With r2SCAN, we obtain for Zr2Fe2In (space group Cmmm, orthorhombic) a unit cell volume (10 atoms) of 182.5 Å³ and a volume per atom of 18.25 Å³.
Calculations on ZnHgS2 (space group Pmc21, orthorhombic) with Stillinger-Weber (force field) yield a cell volume V of 178.4 Å³, a number of atoms in the cell of 8 and a volume per atom of 22.31 Å³.
Calculations on Te3Se3 (space group R3, rhombohedral) with r2SCAN+rVV10 yield a volume of the conventional unit cell (hexagonal axes, 18 atoms) of 547.7 Å³.
Calculations on β-CuCl with r2SCAN+rVV10 yield a volume of the unit cell (Z = 2) of 75.28 Å³.
With PBEsol, we obtain for CaZrPb2O6 (space group F-43m, cubic) a unit cell volume of 577.0 Å³ and a number of formula units Z of 4.
Calculations on Ga2Al2As2PSb (space group P2) with r2SCAN+SOC yield a unit-cell volume of 189.4 Å³, a number of formula units Z of 1 and a volume per atom of 23.67 Å³.
With r2SCAN, we obtain for honeycomb Na2IrO3 a cell volume (Z = 4) of 269.3 Å³ and a volume per atom of 11.22 Å³.
Calculations on Ti3MoN4 (space group P-6m2) with PBEsol yield a volume of the conventional unit cell (8 atoms) of 76.43 Å³.
With r2SCAN, we obtain for CaCu2As2 (space group P-3m1, trigonal) a volume of the conventional unit cell (5 atoms) of 95.65 Å³.
With r2SCAN, we obtain for Si3O6I (space group C2/m) a volume of the conventional unit cell of 3192 Å³ and a number of atoms in the cell of 160.
Calculations on NaO2Br (space group C2/c, monoclinic) with MACE-MPA-0 (machine-learned potential) yield a unit cell volume of 268.8 Å³ and a number of formula units Z of 4.
Calculations on WAlO4 (space group Cmmm, orthorhombic) with HISS yield a cell volume V of 116.7 Å³ and a number of atoms in the cell of 12.
Calculations on Na2CdCl4 (space group Cmmm, orthorhombic) with PET-OMAD-S (machine-learned potential) yield a volume of the conventional unit cell of 350.0 Å³ and a number of formula units Z of 2.
With r2SCAN, we obtain for HgMoO4 (space group C2/c, monoclinic) a volume of the unit cell (24 atoms) of 330.7 Å³.
Calculations on CsRb3F8 (space group Immm, orthorhombic) with HSE06 yield a cell volume (24 atoms) of 485.0 Å³.
Calculations on Ti4VZn (space group C2/m, monoclinic) with r2SCAN yield a cell volume of 196.0 Å³ and a number of atoms in the cell of 12.
With LDA, we obtain for Cs2AuAs (space group Cmcm, orthorhombic) a unit cell volume of 518.8 Å³ and a number of formula units Z of 4.
Calculations on SrYO2Br (space group I4mm, tetragonal) with PBEsol yield a unit cell volume (Z = 2) of 205.4 Å³ and a volume per atom of 20.54 Å³.
Calculations on VTcO6 (space group P1, triclinic) with r2SCAN yield a conventional cell volume of 105.8 Å³ and a number of formula units Z of 1.
Calculations on Ta4CrW3N4 (space group I4mm, tetragonal) with PBEsol yield a volume of the conventional unit cell (Z = 2) of 286.1 Å³.
Calculations on PtNiGeSi (space group Pmc21, orthorhombic) with PET-OMat-S (machine-learned potential) yield a unit cell volume (Z = 2) of 116.2 Å³.
Calculations on LuTaO4 (space group P2/c, monoclinic) with PBE yield a cell volume of 153.3 Å³ and a number of atoms in the cell of 12.
With r2SCAN, we obtain for ZrCo2Si2 (space group I4/mmm, tetragonal) a cell volume of 132.8 Å³, a number of formula units Z of 2 and a volume per atom of 13.28 Å³.
With r2SCAN, we obtain for KCa2InBr6 (space group R3, rhombohedral) a unit-cell volume (hexagonal axes, Z = 3) of 1049 Å³.